- Ca3SeSi3 (Cmmm): HISS unit cell volume 449.5 Å³, number of formula units Z 2, volume per atom 32.10 Å³
- MoPtSe2Te2 (P-3m1, #164): rev-vdW-DF2 volume of the unit cell (Z = 1) 139.9 Å³
- K2PdF4 (I4/mmm): PBE unit cell volume (Z = 2) 251.0 Å³
- SbHPOBr3F6 (Pnma): r2SCAN+rVV10 unit cell volume (52 atoms) 974.0 Å³, volume per atom 18.73 Å³
- Tl3Sc3HfTe8 (R-3m, #166): r2SCAN+rVV10 unit cell volume (hexagonal axes) 1462 Å³, number of formula units Z 3
- MoAl2 (Cmmm): PBEsol unit cell volume (Z = 4) 179.0 Å³
- C7F5N (Pc): rVV10 unit cell volume 326.6 Å³, number of atoms in the cell 26
- chloromagnesite (MgCl2): r2SCAN+rVV10 conventional cell volume (hexagonal axes, 9 atoms) 199.3 Å³
- MgTaPt2 (P4/mmm): r2SCAN+SOC unit-cell volume 63.17 Å³, number of atoms in the cell 4
- RuZn4Cd2 (I4/mmm, #139): r2SCAN cell volume (Z = 2) 235.8 Å³
- Ga2Al3N5 (Imm2, #44): LDA volume of the conventional unit cell 215.6 Å³, number of formula units Z 2
- Sn7Si9 (R3m): SevenNet-l3i5 (machine-learned potential) conventional cell volume (hexagonal axes, 48 atoms) 1285 Å³
- K2CuAgHf2S6 (Amm2, #38): SevenNet-0 (machine-learned potential) unit-cell volume (24 atoms) 542.0 Å³, volume per atom 22.59 Å³
- K2BeF4 (Fd-3m, #227): r2SCAN+rVV10 volume of the unit cell 799.1 Å³, number of atoms in the cell 56, volume per atom 14.27 Å³
- GdPdSb (P63mc): r2SCAN volume of the unit cell (6 atoms) 137.3 Å³, volume per atom 22.89 Å³
- Fe3IrSi4 (R3, #146): PBEsol unit-cell volume (hexagonal axes, 24 atoms) 274.0 Å³